Ta3Ga [I-4, No. 82] by r2SCAN -> energy above the convex hull 54 meV atom⁻¹, cohesive energy of the solid 6.86 eV/atom, total DOS at the Fermi energy 0.71 per eV per atom, γ_bare 6.68 mJ/(mol K²), density 14.63 g/cc, heat of formation with spin-orbit effects included -0.189 eV/atom
YbCoH4 [Cmcm, No. 63] by r2SCAN -> energy above the convex hull 0.0 meV atom⁻¹, cohesive energy of the solid 3.17 eV/atom, total DOS at the Fermi energy 0.63 per eV per atom, γ_bare 8.94 mJ/(mol K²), density 7.98 g/cc, heat of formation with spin-orbit effects included -0.499 eV/atom
LaPd2ZnAl [P4/nmm] by r2SCAN -> energy above the convex hull 12 meV atom⁻¹, cohesive energy of the solid 4.23 eV/atom, total DOS at the Fermi energy 0.57 per eV per atom, γ_bare 6.70 mJ/(mol K²), density 7.53 g/cc
Mg5HfIn6 [Immm, No. 71] by r2SCAN -> energy above the convex hull 27 meV atom⁻¹, cohesive energy of the solid 2.58 eV/atom, total DOS at the Fermi energy 0.40 per eV per atom, γ_bare 11.4 mJ/(mol K²), density 6.19 g/cc, heat of formation with spin-orbit effects included -0.144 eV/atom
Au5Zn5Al [P-1, No. 2] by r2SCAN -> energy above the convex hull 75 meV atom⁻¹, cohesive energy of the solid 2.75 eV/atom, total DOS at the Fermi energy 0.23 per eV per atom, γ_bare 6.1 mJ/(mol K²), density 12.34 g/cc, heat of formation with spin-orbit effects included -0.206 eV/atom
TaNbSi [Fmmm] by r2SCAN -> energy above the convex hull 30 meV atom⁻¹, cohesive energy of the solid 6.97 eV/atom, total DOS at the Fermi energy 0.52 per eV per atom, γ_bare 3.66 mJ/(mol K²), density 10.35 g/cc, heat of formation with spin-orbit effects included -0.628 eV/atom
LaMgGa3 [Cmcm, No. 63] by r2SCAN -> energy above the convex hull 13 meV atom⁻¹, cohesive energy of the solid 3.39 eV/atom, total DOS at the Fermi energy 0.45 per eV per atom, γ_bare 5.30 mJ/(mol K²), density 5.49 g/cc
Cs2Cu2PuO6 [R-3m, No. 166] by r2SCAN -> energy above the convex hull 117 meV atom⁻¹, cohesive energy of the solid 4.40 eV/atom, total DOS at the Fermi energy 0.28 per eV per atom, γ_bare 7.3 mJ/(mol K²), density 6.20 g/cc, heat of formation with spin-orbit effects included -1.777 eV/atom
Cs2Lu2Sb2S [I4/mmm, No. 139] by r2SCAN+rVV10 -> energy above the convex hull 9 meV atom⁻¹, cohesive energy of the solid 4.06 eV/atom, total DOS at the Fermi energy 0.22 per eV per atom, γ_bare 3.64 mJ/(mol K²), density 5.91 g/cc, heat of formation with spin-orbit effects included -1.289 eV/atom
Sc8CP3Se3 [R-3m, No. 166] by r2SCAN -> energy above the convex hull 53 meV atom⁻¹, cohesive energy of the solid 5.39 eV/atom, total DOS at the Fermi energy 0.58 per eV per atom, γ_bare 20.7 mJ/(mol K²), density 3.88 g/cc
NiPd4AlP [P4/mmm, No. 123] by r2SCAN -> energy above the convex hull 67 meV atom⁻¹, cohesive energy of the solid 4.59 eV/atom, total DOS at the Fermi energy 0.14 per eV per atom, γ_bare 2.31 mJ/(mol K²), density 9.17 g/cc
Li2Ba3NpO6 [C2/m, No. 12] by r2SCAN -> energy above the convex hull 112 meV atom⁻¹, cohesive energy of the solid 5.29 eV/atom, total DOS at the Fermi energy 0.06 per eV per atom, γ_bare 1.7 mJ/(mol K²), density 5.69 g/cc, heat of formation with spin-orbit effects included -2.748 eV/atom
Ni12Pd2Si7 [P-6, No. 174] by r2SCAN -> energy above the convex hull 47 meV atom⁻¹, cohesive energy of the solid 5.12 eV/atom, total DOS at the Fermi energy 0.33 per eV per atom, γ_bare 16.2 mJ/(mol K²), density 7.82 g/cc
Ni3Pd4Cu2 [C2/m, No. 12] by r2SCAN -> energy above the convex hull 84 meV atom⁻¹, cohesive energy of the solid 4.22 eV/atom, total DOS at the Fermi energy 0.76 per eV per atom, γ_bare 16.11 mJ/(mol K²), density 10.38 g/cc
Rh4InSn6 [I-42m, No. 121] by r2SCAN -> energy above the convex hull 50 meV atom⁻¹, cohesive energy of the solid 4.37 eV/atom, total DOS at the Fermi energy 0.37 per eV per atom, γ_bare 9.6 mJ/(mol K²), density 8.89 g/cc, heat of formation with spin-orbit effects included -0.389 eV/atom
MoRhPt3 [Cm, No. 8] by r2SCAN -> energy above the convex hull 38 meV atom⁻¹, cohesive energy of the solid 5.87 eV/atom, total DOS at the Fermi energy 0.74 per eV per atom, γ_bare 8.75 mJ/(mol K²), density 17.4 g/cc, heat of formation with spin-orbit effects included -0.237 eV/atom
Ca3Ir2Ga3 [Pnma, No. 62] by r2SCAN -> energy above the convex hull 0.0 meV atom⁻¹, cohesive energy of the solid 4.32 eV/atom, total DOS at the Fermi energy 0.45 per eV per atom, γ_bare 8.56 mJ/(mol K²), density 6.82 g/cc, heat of formation with spin-orbit effects included -0.689 eV/atom
Pd4PtAgAu2 [P4/mmm, No. 123] by r2SCAN -> energy above the convex hull 28 meV atom⁻¹, cohesive energy of the solid 4.04 eV/atom, total DOS at the Fermi energy 0.82 per eV per atom, γ_bare 15.52 mJ/(mol K²), density 14.71 g/cc, heat of formation with spin-orbit effects included -0.070 eV/atom
NbRh5Zn2 [I4/mmm, No. 139] by r2SCAN -> energy above the convex hull 21 meV atom⁻¹, cohesive energy of the solid 5.06 eV/atom, total DOS at the Fermi energy 0.53 per eV per atom, γ_bare 10.00 mJ/(mol K²), density 11.01 g/cc
La4Co3MnO12 [P-1, No. 2] by r2SCAN -> energy above the convex hull 6 meV atom⁻¹, cohesive energy of the solid 6.05 eV/atom, total DOS at the Fermi energy 0.33 per eV per atom, γ_bare 15.6 mJ/(mol K²), density 7.05 g/cc
Ti3NbC4 [Cmmm] by r2SCAN -> energy above the convex hull 1 meV atom⁻¹, cohesive energy of the solid 7.29 eV/atom, total DOS at the Fermi energy 0.23 per eV per atom, γ_bare 4.24 mJ/(mol K²), density 5.66 g/cc
Y2MgSnC [P4/mmm] by r2SCAN -> energy above the convex hull 0.0 meV atom⁻¹, cohesive energy of the solid 4.80 eV/atom, total DOS at the Fermi energy 0.09 per eV per atom, γ_bare 1.10 mJ/(mol K²), density 5.16 g/cc, heat of formation with spin-orbit effects included -0.635 eV/atom
Ba4Y2Cu5FeO14 [Cmmm, No. 65] by r2SCAN+U -> energy above the convex hull 31 meV atom⁻¹, total DOS at the Fermi energy 0.12 per eV per atom, γ_bare 7.3 mJ/(mol K²), density 6.35 g/cc
LaTiCo [P4/nmm, No. 129] by r2SCAN -> energy above the convex hull 172 meV atom⁻¹, cohesive energy of the solid 4.55 eV/atom, total DOS at the Fermi energy 1.00 per eV per atom, γ_bare 7.05 mJ/(mol K²), density 6.89 g/cc
Y6GaTe5 [C2/m, No. 12] by r2SCAN+rVV10 -> energy above the convex hull 0.0 meV atom⁻¹, cohesive energy of the solid 4.97 eV/atom, total DOS at the Fermi energy 0.43 per eV per atom, γ_bare 12.0 mJ/(mol K²), density 5.99 g/cc, heat of formation with spin-orbit effects included -1.490 eV/atom
YZnAl [P6_3/mmc, No. 194] by r2SCAN -> energy above the convex hull 9 meV atom⁻¹, cohesive energy of the solid 3.57 eV/atom, total DOS at the Fermi energy 0.57 per eV per atom, γ_bare 3.99 mJ/(mol K²), density 4.86 g/cc
Sc6Rh2Zn [Immm, No. 71] by r2SCAN -> energy above the convex hull 34 meV atom⁻¹, cohesive energy of the solid 4.61 eV/atom, total DOS at the Fermi energy 0.97 per eV per atom, γ_bare 20.61 mJ/(mol K²), density 4.89 g/cc
CaNiPuS3 [Cmcm, No. 63] by r2SCAN -> energy above the convex hull 65 meV atom⁻¹, cohesive energy of the solid 4.89 eV/atom, total DOS at the Fermi energy 0.57 per eV per atom, γ_bare 8.10 mJ/(mol K²), density 5.96 g/cc, heat of formation with spin-orbit effects included -1.743 eV/atom
MgAu4 [I4/m, No. 87] by r2SCAN -> energy above the convex hull 4 meV atom⁻¹, cohesive energy of the solid 3.41 eV/atom, total DOS at the Fermi energy 0.27 per eV per atom, γ_bare 3.15 mJ/(mol K²), density 15.52 g/cc, heat of formation with spin-orbit effects included -0.332 eV/atom
LaPt2GaSi [P4/nmm, No. 129] by r2SCAN -> energy above the convex hull 0.0 meV atom⁻¹, cohesive energy of the solid 5.71 eV/atom, total DOS at the Fermi energy 0.52 per eV per atom, γ_bare 6.20 mJ/(mol K²), density 11.05 g/cc, heat of formation with spin-orbit effects included -1.140 eV/atom
MnPt3Ge [P-1, No. 2] by r2SCAN -> energy above the convex hull 97 meV atom⁻¹, cohesive energy of the solid 5.29 eV/atom, total DOS at the Fermi energy 0.28 per eV per atom, γ_bare 3.30 mJ/(mol K²), density 15.44 g/cc, heat of formation with spin-orbit effects included -0.427 eV/atom
PdPt6Zn2 [C2/m] by r2SCAN -> energy above the convex hull 63 meV atom⁻¹, cohesive energy of the solid 4.84 eV/atom, total DOS at the Fermi energy 0.88 per eV per atom, γ_bare 18.63 mJ/(mol K²), density 17.47 g/cc, heat of formation with spin-orbit effects included -0.259 eV/atom